Calculated properties

| compound | space group | case | theory | remark | result |
|---|---|---|---|---|---|
| MnFe3Co2Pt4 | Pmm2 | - | PET-OMat-S (machine-learned potential) | without LO-TO splitting | top optical phonon 250 cm-1 |
| MgZnSeTe | R3m | +1.6% biaxial strain in the (0001) plane | DFT (PBEsol) | - | calculated band gap 1.5 eV |
| CrFePd4 | P4/mmm | - | r2SCAN meta-GGA | - | plasma frequency 3.22 eV; rms Fermi velocity 2.74 ×10⁵ m/s; resistivity times mean free path 15.2 ×10⁻¹⁶ Ω m²; lowest plasma frequency 1.98 eV; highest plasma frequency 3.69 eV; resistivity times mean free path along best axis 11.8 ×10⁻¹⁶ Ω m² |
| KLi$_2$YI$_6$(10$\bar{1}$7) surface | R3 | - | r2SCAN+rVV10 | - | surface energy 0.2 J/m2 |